Calculated properties

LaAu6Al3 in P1 by DFT (r2SCAN) -> energy above the hull (EAH) 46 meV/atom, E_coh 4.06 eV per atom, N(EF) 0.30 per eV per atom, γ_band 7.2 mJ/(mol K²), crystallographic density Dx 11.9 g/cm^3, formation energy with SOC -0.557 eV per atom
Ga2PtPdBa in No. 119 by DFT (r2SCAN) -> energy above the hull (EAH) 47 meV/atom, E_coh 4.28 eV per atom, N(EF) 0.45 per eV per atom, γ_band 5.35 mJ/(mol K²), crystallographic density Dx 8.76 g/cm^3, formation energy with SOC -0.769 eV per atom
InRh5Mg2B2 in No. 127 by DFT (r2SCAN) -> energy above the hull (EAH) 0.0 meV/atom, E_coh 5.16 eV per atom, N(EF) 0.27 per eV per atom, γ_band 6.4 mJ/(mol K²), crystallographic density Dx 8.62 g/cm^3
Ba3Rh4Ge4 in I-43m by DFT (r2SCAN) -> energy above the hull (EAH) 98 meV/atom, E_coh 4.64 eV per atom, N(EF) 0.47 per eV per atom, γ_band 12.3 mJ/(mol K²), crystallographic density Dx 7.57 g/cm^3
AgSrTe2Se4 in No. 121 by r²SCAN+rVV10 -> energy above the hull (EAH) 87 meV/atom, E_coh 3.18 eV per atom, N(EF) 0.28 per eV per atom, γ_band 5.36 mJ/(mol K²), crystallographic density Dx 5.95 g/cm^3, formation energy with SOC -0.561 eV per atom
Mo2La2Ge2C in No. 12 by DFT (r2SCAN) -> energy above the hull (EAH) 29 meV/atom, E_coh 5.49 eV per atom, N(EF) 0.28 per eV per atom, γ_band 4.55 mJ/(mol K²), crystallographic density Dx 7.39 g/cm^3
Sr2IrPdGa4 in Amm2 by DFT (r2SCAN) -> energy above the hull (EAH) 37 meV/atom, E_coh 3.91 eV per atom, N(EF) 0.47 per eV per atom, γ_band 8.80 mJ/(mol K²), crystallographic density Dx 7.23 g/cm^3, formation energy with SOC -0.635 eV per atom
Y6ZnS5 in C2/m by DFT (r2SCAN) -> energy above the hull (EAH) 0.0 meV/atom, E_coh 5.38 eV per atom, N(EF) 0.32 per eV per atom, γ_band 9.1 mJ/(mol K²), crystallographic density Dx 4.81 g/cm^3
IrRuNaP2 in No. 119 by DFT (r2SCAN) -> energy above the hull (EAH) 0.0 meV/atom, E_coh 4.95 eV per atom, N(EF) 0.24 per eV per atom, γ_band 2.85 mJ/(mol K²), crystallographic density Dx 8.01 g/cm^3, formation energy with SOC -0.683 eV per atom
AmSi2 in No. 141 by DFT (r2SCAN) -> energy above the hull (EAH) 0.0 meV/atom, E_coh 4.44 eV per atom, N(EF) 0.27 per eV per atom, γ_band 1.95 mJ/(mol K²), crystallographic density Dx 8.52 g/cm^3, formation energy with SOC -0.597 eV per atom
In6NiMgBa2 in No. 166 by DFT (r2SCAN) -> energy above the hull (EAH) 112 meV/atom, E_coh 2.86 eV per atom, N(EF) 0.40 per eV per atom, γ_band 9.4 mJ/(mol K²), crystallographic density Dx 6.01 g/cm^3
Au6CuPd5 in No. 71 by DFT (r2SCAN) -> energy above the hull (EAH) 17 meV/atom, E_coh 3.85 eV per atom, N(EF) 0.42 per eV per atom, γ_band 12.0 mJ/(mol K²), crystallographic density Dx 15.45 g/cm^3, formation energy with SOC -0.111 eV per atom
WTa3 in No. 123 by DFT (r2SCAN) -> energy above the hull (EAH) 28 meV/atom, E_coh 7.99 eV per atom, N(EF) 0.99 per eV per atom, γ_band 9.36 mJ/(mol K²), crystallographic density Dx 17.35 g/cm^3, formation energy with SOC -0.034 eV per atom
SnFe6La12 in No. 204 by DFT (r2SCAN) -> energy above the hull (EAH) 153 meV/atom, E_coh 4.09 eV per atom, N(EF) 0.95 per eV per atom, γ_band 42.4 mJ/(mol K²), crystallographic density Dx 6.41 g/cm^3, formation energy with SOC 0.034 eV per atom
Ba4CaZn5 in P4/mmm by DFT (r2SCAN) -> energy above the hull (EAH) 52 meV/atom, E_coh 1.92 eV per atom, N(EF) 0.73 per eV per atom, γ_band 17.1 mJ/(mol K²), crystallographic density Dx 4.78 g/cm^3
Al2Ru2SrB in No. 123 by DFT (r2SCAN) -> energy above the hull (EAH) 58 meV/atom, E_coh 5.15 eV per atom, N(EF) 0.37 per eV per atom, γ_band 5.22 mJ/(mol K²), crystallographic density Dx 5.76 g/cm^3
Sn4Zn4La3 in No. 12 by DFT (r2SCAN) -> energy above the hull (EAH) 28 meV/atom, E_coh 3.41 eV per atom, N(EF) 0.31 per eV per atom, γ_band 8.1 mJ/(mol K²), crystallographic density Dx 6.96 g/cm^3, formation energy with SOC -0.618 eV per atom
InAu2Mg in No. 6 by DFT (r2SCAN) -> energy above the hull (EAH) 36 meV/atom, E_coh 3.15 eV per atom, N(EF) 0.32 per eV per atom, γ_band 3.00 mJ/(mol K²), crystallographic density Dx 11.27 g/cm^3, formation energy with SOC -0.423 eV per atom
Zn7Sr2 in No. 166 by DFT (r2SCAN) -> energy above the hull (EAH) 46 meV/atom, E_coh 1.75 eV per atom, N(EF) 0.40 per eV per atom, γ_band 8.55 mJ/(mol K²), crystallographic density Dx 5.98 g/cm^3
CoTmSi2 in No. 63 by DFT (r2SCAN) -> energy above the hull (EAH) 6 meV/atom, N(EF) 0.42 per eV per atom, γ_band 3.92 mJ/(mol K²), crystallographic density Dx 7.56 g/cm^3
Ir3FeBa2O12 in No. 166 by DFT (r2SCAN) -> energy above the hull (EAH) 37 meV/atom, E_coh 5.04 eV per atom, N(EF) 0.23 per eV per atom, γ_band 9.7 mJ/(mol K²), crystallographic density Dx 7.58 g/cm^3, formation energy with SOC -1.489 eV per atom
Au8Zn2Sb in C2/m by DFT (r2SCAN) -> energy above the hull (EAH) 53 meV/atom, E_coh 3.05 eV per atom, N(EF) 0.27 per eV per atom, γ_band 7.0 mJ/(mol K²), crystallographic density Dx 15.41 g/cm^3, formation energy with SOC -0.061 eV per atom
ZnCr4GeC2 in No. 187 by DFT (r2SCAN) -> energy above the hull (EAH) 47 meV/atom, E_coh 4.32 eV per atom, N(EF) 0.44 per eV per atom, γ_band 8.24 mJ/(mol K²), crystallographic density Dx 6.40 g/cm^3
Zn2RuLa in No. 11 by DFT (r2SCAN) -> energy above the hull (EAH) 46 meV/atom, E_coh 3.61 eV per atom, N(EF) 0.63 per eV per atom, γ_band 5.92 mJ/(mol K²), crystallographic density Dx 8.02 g/cm^3